Computed values

| Formula | Symmetry | Case | Theory | Result |
|---|---|---|---|---|
| TeSe | Fm-3m, cubic | - | r2SCAN+rVV10 | bulk elastic modulus 68 GPa |
| RhPd5Se12 | C2/m, monoclinic | - | r2SCAN+rVV10 | N_4d(EF) of Pd in states/(eV·Pd atom) 0.055; N_4d(EF) of Rh in states/(eV·Rh atom) 0.16; N_4p(EF) of Se in states/(eV·Se atom) 0.20 |
| Pd5BaGe2 | Immm, orthorhombic | - | DFT (r2SCAN) | mean atoms-in-molecules (AIM) charge on Ba 1.28 e; mean atoms-in-molecules (AIM) charge on Pd -0.36 e; mean atoms-in-molecules (AIM) charge on Ge 0.25 e |
| IrNi | Cm, monoclinic | - | DFT (r2SCAN) | E_form 0.05 eV atom⁻¹ |
| K8Li3Cr4O16 | P1 | - | r2SCAN+U | DOS at EF 0.29 per eV per atom |
| Pt3Y2Ca | P4/mmm, tetragonal | - | DFT (r2SCAN) | bulk elastic modulus 95 GPa |
| Cu2PtFe | I-4m2, tetragonal | Pt(Cu)^0 defect (site 1 of 2), periodic cell with 32 atoms | r2SCAN+rVV10 | density of electronic states g(E) within roughly 0.4 eV on either side of the Fermi level 0.545 states/eV per atom; spin polarization P close to the Fermi level -51.64 %; largest local spin magnetic moment μ_spin 3.344 Bohr magnetons |
| hexagonal MoS2(0001)/ZnSe(110) stack | - | - | r2SCAN+rVV10 with HSE06 band edges | valence-band offset (film minus the substrate) 0.418 eV; conduction-band offset (film minus the substrate) -0.478 eV |
| Hf4Ru5Ga | P4/mmm | - | DFT (r2SCAN) | N_5d(EF) of Hf in states/(eV·Hf atom) 0.11; N_4d(EF) of Ru in states/(eV·Ru atom) 0.16; N_4s(EF) of Ga in states/(eV·Ga atom) 0.006; N_4p(EF) of Ga in states/(eV·Ga atom) 0.13 |
| wurtzite-kesterite CZSiS | - | Va(S) defect, under growth conditions most conducive to the defect, on the 2a site at (0.62, 0.14, 0.99) | r2SCAN with HSE06 band edges | defect formation energy of the +2 charge state for EF at the valence band edge 1.06 eV; defect formation energy of the +1 charge state for EF at the valence band edge 1.99 eV; defect formation energy of the 0 charge state for EF at the valence band edge 2.03 eV; defect formation energy of the -1 charge state for EF at the valence band edge 4.04 eV; defect formation energy of the -2 charge state for EF at the valence band edge 6.41 eV |
| GaAu3BaS4 | Pnna, orthorhombic | - | DFT (r2SCAN) | average volume per atom 26.3 Å³ per atom |
| SnAuLa | P6_3mc, hexagonal | - | hybrid DFT (HSE06) | theoretical E_gap 0.00 eV |